Calculated properties

Calculations on orthorhombic Sr₆ZnGa₂ in Immm with DFT (r2SCAN) yield an E_f of -0.21 eV/atom.

With r2SCAN+rVV10, we obtain for CdInSbTe in R3m a cv at 298 K of 0.203 J/(g K).

Calculations on a film of Pt₂Si (101) on YF₃ (101) with r2SCAN+rVV10 (remark: this method failed a lab check: work of separation) yield a work of separation per unit area of 0.45 J m-2.

With DFT (LDA), we obtain for tetragonal SrHg₃Ga in I4mm (remark: doubtful: it includes the strain energy of another functional's geometry) an E_f of -0.42 eV/atom.

With MACE-MPA-0 (machine-learned potential), we obtain for tetragonal TaAsO₅ in P4/nmm a lowest ω_opt(Γ) (< 0 if imaginary) of -66.13 1/cm.

Calculations on orthorhombic Zr₆NbPd₅ in Immm with DFT (r2SCAN) yield an absorption cross section per unit volume of a small sphere in water from 400 to 700 nm of 20 μm²/μm³ and an absorption cross section per unit volume of a small sphere in water from 700 to 1350 nm of 4.0 μm²/μm³.

With HSE06 + spin-orbit coupling, we obtain for the Al₀.₁₂₅Ga₀.₈₇₅As₀.₃₇₅Sb₀.₆₂₅–GeSn (Sn content 12.5%) heterointerface grown on ZnS₀.₃₇₅Te₀.₆₂₅(110) a band offset VBM(Al₀.₁₂₅Ga₀.₈₇₅As₀.₃₇₅Sb₀.₆₂₅) − VBM(Ge₀.₈₇₅Sn₀.₁₂₅) of -0.191 eV, a calculated Eg(Al₀.₁₂₅Ga₀.₈₇₅As₀.₃₇₅Sb₀.₆₂₅) of 0.854 eV and a calculated Eg(Ge₀.₈₇₅Sn₀.₁₂₅) of 0.0609 eV.

Calculations on cubic MnCuZnGa in F-43m with DFT (r2SCAN) yield a reflectivity at 450 nm of 46 %, a reflectivity at 550 nm of 50 %, a reflectivity at 633 nm of 49 % and a reflectivity at 650 nm of 48 %.